| compound | symmetry | functional | remark | result |
|---|---|---|---|---|
| NbCo2Ir intermetallic | Fm-3m, No. 225 | LAK | - | unit-cell volume (16 atoms) 228.7 Å³ |
| CeHfN2 | R-3m | DFT (r2SCAN) | - | unit-cell volume (hexagonal axes, 12 atoms) 162.0 Å³ |
| Al2PAs | R3m, No. 160 | DFT-PBE | - | unit-cell volume (hexagonal axes) 531.8 Å³; number of formula units Z 6 |
| B2 VRu | - | DFT-PBEsol | - | unit-cell volume 26.22 Å³; number of atoms in the cell 2 |
| InB3O6 | R-3 | DFT (r2SCAN) | - | unit-cell volume (hexagonal axes) 682.2 Å³; number of atoms in the cell 60 |
| Pb3HgSe4 | R3m | DFT-PBEsol | - | unit-cell volume (hexagonal axes) 844.4 Å³; number of atoms in the cell 24; volume per atom 35.18 Å³ |
| silver lead tin sulfide (Ag2PbSnS4) | C2/m, No. 12 | DFT-PBE | - | unit-cell volume 342.9 Å³; number of atoms in the cell 16; volume per atom 21.43 Å³ |
| Mg6NiSn | P42cm | DFT (r2SCAN) | - | unit-cell volume 666.6 Å³; number of atoms in the cell 32 |
| BaZnO2 | Cmcm | DFT (r2SCAN) | - | unit-cell volume 247.8 Å³; number of formula units Z 4 |
| NaHg2AlO4 | P2/c | DFT (r2SCAN) | - | unit-cell volume (Z = 2) 252.8 Å³; volume per atom 15.80 Å³ |
| MoAu3 intermetallic | R-3m, No. 166 | EAM (force field) | - | unit-cell volume (hexagonal axes, Z = 3) 204.7 Å³; volume per atom 17.05 Å³ |
| Na2MgSiSe4 | I-42m, No. 121 | vdW-DF2 | - | unit-cell volume 408.4 Å³; number of atoms in the cell 16; volume per atom 25.53 Å³ |
| diaspore (aluminum oxide hydroxide) | - | LAK | - | unit-cell volume (Z = 4) 120.0 Å³ |
| C8H6N2O2Te4 | P-1 | BEEF-vdW | - | unit-cell volume 368.2 Å³; number of atoms in the cell 22; volume per atom 16.74 Å³ |
| La2Pt6GeB | I4mm, No. 107 | DFT (r2SCAN) | - | unit-cell volume 364.8 Å³; number of atoms in the cell 20; volume per atom 18.24 Å³ |
| In6PBi4Sb | P3m1 | MS1 | - | unit-cell volume 426.4 Å³; number of formula units Z 1 |
| rutile platinum(IV) oxide | - | DFT-PBE | - | unit-cell volume (6 atoms) 67.61 Å³ |
| K4Li6O5 | I4/mmm | DFT (r2SCAN) | - | unit-cell volume (30 atoms) 361.2 Å³ |
| InGaScAlO6 | R3, No. 146 | CHGNet 0.3.0 (machine-learned potential) | - | unit-cell volume (hexagonal axes) 326.9 Å³; number of atoms in the cell 30 |
| lithium aluminum gallium oxide (Li3AlGa2O6) | C2/m, No. 12 | MACE-MPA-0 (machine-learned potential) | - | unit-cell volume 212.0 Å³; number of formula units Z 2 |
| magnesium cadmium zinc sulfide (MgCdZn3S5) | R3m, No. 160 | DFT-PBEsol | - | unit-cell volume (hexagonal axes) 627.4 Å³; number of formula units Z 3 |
| TaAl4 | R-3m | EAM (force field) | doubtful: it relaxed to a cell whose proportions differ from the given one's by over 8% | unit-cell volume (hexagonal axes) 253.8 Å³; number of formula units Z 3 |
| Ti4InSiC2 | P-6m2, No. 187 | DFT (LDA) | - | unit-cell volume (Z = 1) 106.7 Å³; volume per atom 13.33 Å³ |
| BaSrMgSi2O7 | P2_1, No. 4 | hybrid DFT (HSE06) | - | unit-cell volume (24 atoms) 349.3 Å³ |